We ran vdW-DF-cx on Nb3Se2 [I4/mmm, tetragonal] and found that its total magnetic moment is 0.00 μB/formula unit.
We ran DFT (r2SCAN) on Ca4K2Si8O21 [P-1, triclinic] and found that its net moment is 0.00 μB/formula unit.
We ran DFT (r2SCAN) on SrP2N4 [C2, monoclinic] and found that its magnetic moment is 0.00 μB/formula unit.
When Rh3ZrGe2 [P63/mmc, hexagonal] is calculated with DFT (r2SCAN), the net magnetic moment is 0.00 μB/formula unit.
We ran r2SCAN+U on CoGeTeO6 [P-31c, trigonal] and found that its magnetic moment per formula unit is 0.00 μB.
We ran DFT (r2SCAN) on ThSc8CsGe2N6 [Pmmn, orthorhombic] and found that its total spin moment is 0.00 μB/formula unit.
We ran DFT (r2SCAN) on In9Fe4Y11 [Cmmm, orthorhombic] and found that its total magnetic moment is 0.00 μB per formula unit.
We ran r2SCAN+U on Mn4Ca3NaHSi8O23 [P1, triclinic] and found that its magnetic moment is 0.00 μB per formula unit.
When AlCuCoPt [P4mm, tetragonal] is calculated with DFT (r2SCAN) (remark: another spin order may be lower), the magnetic moment per formula unit is 1.40 μB.
When Zr9CsN12 [C2/m, monoclinic] is calculated with r2SCAN+rVV10, the total spin moment is 0.00 μB per formula unit.
When CrV3O4F4 [Ama2, orthorhombic] is calculated with PBE+U (remark: another spin order may be lower), the total magnetic moment is 9.0 μB/formula unit.
When MnGdSi [P4/nmm, tetragonal] is calculated with TM, the total magnetic moment is 9.33 μB per formula unit.
We ran MS2 on MnCuO2 [P-1, triclinic] and found that its magnetic moment per formula unit is 0.00 μB.
When Ni5Fe2Cu3 [P4/mmm, tetragonal] is calculated with WC (remark: another spin order may be lower), the magnetic moment is 8.08 μB/formula unit.
When Mn4Cr3BaO12 [R-3, rhombohedral] is calculated with PBE+U (remark: another spin order may be lower), the magnetic moment is 24.0 μB per formula unit.
We ran DFT (r2SCAN) on niobium diarsenide (NbAs2) [C2/m, monoclinic] and found that its net moment is 0.00 μB per formula unit.